Simulation summary

## ZrMoFe4 in F-43m
DFT-r2SCAN results
saturation magnetic polarisation J_s: 1.35 T
spin polarisation P(E_F): 37 %

## In4(P2S6)3 in P21/c, (101) face, outermost layer 2 S (out of In2P2S6), subsurface PS3 (out of InP2S6), InPS3 (out of InP2S6), In2P2S4 (out of In2P2S6) and InP2S6
r²SCAN+rVV10 results
surface energy σ: 0.28 J m⁻²

## Nb4SnB2As in P-6m2
DFT-r2SCAN results
⟨V_Bader⟩(Nb): 13.9 Å^3
⟨V_Bader⟩(Sn): 24.7 Å^3
⟨V_Bader⟩(B): 12.7 Å^3
⟨V_Bader⟩(As): 19.9 Å^3

## Ca2B2O5 in P212121
DFT-HSE06 results
ε_inf: 2.67
refractive index n: 1.63
optical birefringence: 0.067
reflectivity below the band gap: 0.058
optical polarizability: 9.21 Å³ per formula unit

## MgCo2AsP in Fmm2, Fmm2 order
HISS results
remark: doubtful: it includes the strain energy of another functional's geometry
E − E(I4mm ordering): -235.2 meV/atom

## CaV2O6 in C2/m, Ca_i defect
r²SCAN with HSE06 band edges results
remark: further charges may be stable
ZPL (h⁺ capture at q = +1): 3.19 eV
reorganisation energy λ for hole capture by a centre of charge +1: 0.43 eV
mean phonon energy of the q → q + 1 hole-capture transition with q = +1: 84 meV
lower bound on the Huang–Rhys factor S for hole capture in charge state +1: 5.2
classical hole capture barrier from the configuration coordinate diagram (initial charge +1): 4.37 eV
photoluminescence peak energy for radiative recombination of a valence-band hole with the defect in charge state +1: 2.76 eV

## CaY2O4 in Cmcm, V_O defect, on the 4c site with fractional coordinates (0, 0.47, 0.25)
r²SCAN with HSE06 band edges results
remark: further charges may be stable
number of unpaired electrons per defect of charge +2: 0.00
number of unpaired electrons per defect of charge +1: 1
number of unpaired electrons per defect of charge 0: 0.00

## Ba3Ce2PuO9 in P-3m1
DFT-r2SCAN results
hull distance: 46 meV/atom
atomization energy per atom: 6.21 eV per atom
calculated density: 6.90 g/cc
heat of formation with spin-orbit effects included: -3.373 eV per atom